Rh2PtCuAl4 (C222) by PBEsol -> volume of the unit cell 217.2 Å³, number of formula units Z 2, volume per atom 13.57 Å³
CsLi₂RhCl₆ (R-3) by r²SCAN -> volume of the unit cell (hexagonal axes, Z = 3) 826.1 Å³
Rb₂LiCrBr₆ (P-3m1) by PET-OMat-S+D3(BJ) (machine-learned potential) -> volume of the unit cell 291.7 Å³, number of formula units Z 1
Zr₄Ir₄FeCoNi₂Al₄ (I-42m) by PET-OMat-S (machine-learned potential) -> volume of the unit cell (32 atoms) 488.0 Å³
AlGa7As4Sb4 (P3m1) by PBEsol -> volume of the unit cell 411.0 Å³, number of formula units Z 1
HfAuAl (F-43m) by HSE06 -> volume of the unit cell (Z = 4) 244.4 Å³
Sr₂TiSnO₆ (P4/mmm) by MS2 -> volume of the unit cell (Z = 1) 127.2 Å³
Ga₃AlP₂SbAs (P1) by HSE06 -> volume of the unit cell 366.9 Å³, number of formula units Z 2
MgTl₂ZnF₆ (Fm-3m) by PET-MAD-S 1.6 (machine-learned potential) -> volume of the unit cell 548.6 Å³, number of formula units Z 4
Ga₁₂BiAs₁₁ (P3m1) by r²SCAN -> volume of the unit cell 562.1 Å³, number of atoms in the cell 24, volume per atom 23.42 Å³
ScVF₆ (Fm-3m) by r²SCAN -> volume of the unit cell (32 atoms) 489.7 Å³, volume per atom 15.30 Å³
Pb2CGe (P3m1) by PET-MAD-S 1.6 (machine-learned potential) -> volume of the unit cell (4 atoms) 101.1 Å³
Cs2NaMnF6 (C2/m) by PBE+U -> volume of the unit cell 731.2 Å³, number of formula units Z 4
δ-Pd₂Al₃ by r²SCAN -> volume of the unit cell (5 atoms) 79.50 Å³
Al2PAs (Cm) by PET-OMat-S (machine-learned potential) -> volume of the unit cell 531.9 Å³, number of formula units Z 6
AsGa₂Al₃N₆ (Cm) by PBEsol (remark: doubtful: the cell's symmetry or starting geometry may have kept it from a lower structure) -> volume of the unit cell 275.6 Å³, number of atoms in the cell 24, volume per atom 11.48 Å³
MnCuSb (F-43m) by optB86b-vdW (remark: not the ground state) -> volume of the unit cell 219.5 Å³, number of atoms in the cell 12, volume per atom 18.29 Å³
B₃AlPSb₃ (R3m) by r²SCAN -> volume of the unit cell (hexagonal axes, 24 atoms) 452.0 Å³, volume per atom 18.83 Å³
Zr₃TiO₈ (Pmm2) by LDA -> volume of the unit cell 125.9 Å³, number of formula units Z 1, volume per atom 10.49 Å³
LaCu₂BiO₂Se₂ (P4mm) by r²SCAN -> volume of the unit cell (8 atoms) 142.0 Å³
LaZn (Pm-3m) by PBEsol -> volume of the unit cell 50.22 Å³, number of formula units Z 1
Li₂CaI₄ (I-4) by r2SCAN+rVV10 -> volume of the unit cell 541.4 Å³, number of formula units Z 2
Th₂N₂S (P-3m1) by r²SCAN -> volume of the unit cell (5 atoms) 97.15 Å³, volume per atom 19.43 Å³
BaTi₂SnO₆ (P4/mmm) by MACE-MPA-0+D3(BJ) (machine-learned potential) -> volume of the unit cell (10 atoms) 125.0 Å³